Computed values

We ran EAM (force field) on MoAl5 (space group Amm2) and found that its unit-cell volume is 205.3 Å³ and its number of formula units Z is 2. We ran PET-OMAD-S (machine-learned potential) on Mg3STe2 (space group Imm2) and found that its unit-cell volume (12 atoms) is 351.1 Å³. We ran DFT (r2SCAN) on bct Sn (space group I4/mmm) and found that its volume of the conventional unit cell is 54.46 Å³, its number of atoms in the cell is 2 and its volume per atom is 27.23 Å³. When Sn5HgSe6 (space group C2/m) is calculated with PET-MAD-S 1.6 (machine-learned potential), the unit-cell volume is 639.5 Å³, the number of atoms in the cell is 24 and the volume per atom is 26.65 Å³. When Sr2MgAl3 (space group Cm) is calculated with MACE-MPA-0 (machine-learned potential), the cell volume V is 319.5 Å³, the number of formula units Z is 2 and the volume per atom is 26.62 Å³. We ran DFT-PBEsol on ZrTaC2 (space group P-3m1) and found that its unit cell volume is 141.3 Å³ and its number of atoms in the cell is 12. When SnCd2S3 (space group I4/mmm) is calculated with DFT-PBE, the unit cell volume is 264.4 Å³ and the number of formula units Z is 2. When MgPbSSe (space group C2/m) is calculated with r2SCAN+rVV10+SOC, the conventional cell volume (16 atoms) is 369.5 Å³ and the volume per atom is 23.09 Å³. When Zn4SSe2Te (space group Amm2) is calculated with Stillinger-Weber (force field), the conventional cell volume (16 atoms) is 377.5 Å³. We ran DFT (r2SCAN) on Zr4AgAl3 (space group I4/mmm) and found that its cell volume is 309.2 Å³ and its number of formula units Z is 2. We ran DFT-PBE on MnS (space group P6_3/mmc) and found that its cell volume V (4 atoms) is 64.53 Å³. When BaPdBi2O6 (space group R3) is calculated with r2SCAN+D3(BJ)-ATM, the unit cell volume (hexagonal axes) is 488.4 Å³ and the number of formula units Z is 3. When CaLaFeTaO6 (space group Pc) is calculated with r2SCAN+U, the unit cell volume is 252.0 Å³ and the number of formula units Z is 2. When Ba(IO3)2·H2O (space group C2/c) is calculated with PBE+D3, the conventional cell volume is 721.9 Å³ and the number of atoms in the cell is 48. When ZrAgZn2 (space group F-43m) is calculated with DFT-PBEsol, the unit cell volume (16 atoms) is 263.3 Å³. We ran DFT (r2SCAN) on MnAlSbS (space group R3m) (remark: not the ground state) and found that its conventional cell volume (hexagonal axes) is 309.7 Å³, its number of formula units Z is 3 and its volume per atom is 25.81 Å³. We ran GAM on CuAgCdSnS4 (space group I-4) and found that its unit-cell volume is 392.3 Å³, its number of atoms in the cell is 16 and its volume per atom is 24.52 Å³. We ran DFT (r2SCAN) on ZrNb2W (space group Fm-3m) and found that its conventional cell volume (16 atoms) is 291.2 Å³. We ran PET-OMat-S+D3(BJ) (machine-learned potential) on CsRbAg2S6 (space group C2) and found that its unit cell volume is 530.3 Å³ and its number of atoms in the cell is 20. We ran DFT (r2SCAN) on Rb2LiCdF6 (space group Fm-3m) and found that its unit cell volume (Z = 4) is 591.7 Å³ and its volume per atom is 14.79 Å³. We ran DFT (LDA) on SnC (space group P3m1) and found that its cell volume (Z = 3) is 95.86 Å³. We ran DFT-PBEsol on Ag2In4AsPTe4 (space group C222) (remark: doubtful: it relaxed to a cell whose proportions differ from the given one's by over 8%) and found that its volume of the unit cell is 739.7 Å³ and its number of atoms in the cell is 24. When zinc-blende InSb (space group F-43m) is calculated with DFT-PBE, the conventional cell volume (8 atoms) is 288.8 Å³ and the volume per atom is 36.11 Å³. We ran DFT-PBEsol on CeScSi (space group I4/mmm) and found that its cell volume V (Z = 4) is 271.6 Å³ and its volume per atom is 22.63 Å³. We ran DFT (r2SCAN) on ScOsZn (space group Cmcm) and found that its cell volume V is 389.5 Å³ and its number of atoms in the cell is 24. When Ca7SiN6 (space group Pbcn) is calculated with DFT (r2SCAN), the unit-cell volume is 850.1 Å³, the number of formula units Z is 4 and the volume per atom is 15.18 Å³. When SrPdRhGe2 (space group I-4m2) is calculated with LAK, the unit cell volume (Z = 2) is 203.2 Å³ and the volume per atom is 20.32 Å³. When CsAlO2 (space group Cmce) is calculated with DFT (r2SCAN), the volume of the unit cell (32 atoms) is 593.9 Å³. We ran DFT-PBEsol on CdHg2Zn2O5 (space group R3m) and found that its unit-cell volume (hexagonal axes, 30 atoms) is 436.0 Å³ and its volume per atom is 14.53 Å³. We ran PET-OMat-S (machine-learned potential) on CoPtSi4 (space group C2/m) and found that its unit-cell volume is 173.6 Å³ and its number of atoms in the cell is 12. We ran hybrid DFT (HSE06) on KClO3 (space group R3m) and found that its unit-cell volume (hexagonal axes) is 262.0 Å³, its number of atoms in the cell is 15 and its volume per atom is 17.47 Å³. When TiVCu3Cd3 (space group P4mm) is calculated with DFT-PBEsol, the unit cell volume is 124.1 Å³, the number of formula units Z is 1 and the volume per atom is 15.51 Å³.